DFT results

W3Si2Ge4 (space group Fmm2, #42) was studied in SevenNet-l3i5 (machine-learned potential), where its unit cell volume (Z = 4) equals 531.3 Å³ and its volume per atom equals 14.76 Å³.
SrSmCoO4 (space group I4mm) was studied in r2SCAN, where its cell volume equals 170.1 Å³, its number of atoms in the cell equals 14 and its volume per atom equals 12.15 Å³.
Within r2SCAN, BaAg5 (space group P6/mmm, #191) is found to have a cell volume (Z = 1) of 136.3 Å³ and a volume per atom of 22.71 Å³.
NaVSe2 (space group R-3m, #166) was studied in r2SCAN, where its volume of the conventional unit cell (hexagonal axes) equals 252.5 Å³ and its number of atoms in the cell equals 12.
In3P2 (space group P-3m1, #164) was studied in r2SCAN+SOC, where its unit cell volume (5 atoms) equals 123.1 Å³.
Bi2FeO6 (space group P321, #150) was studied in r2SCAN+U, where its unit-cell volume (Z = 3) equals 348.8 Å³.
BaCdTe2 (space group Pnma, #62) was studied in r2SCAN+rVV10, where its conventional cell volume equals 588.2 Å³ and its number of atoms in the cell equals 16.
Rb2Co3Ni6In6Sn5 (space group R-3m, #166) was studied in r2SCAN+rVV10, where its conventional cell volume (hexagonal axes) equals 1352 Å³ and its number of formula units Z equals 3.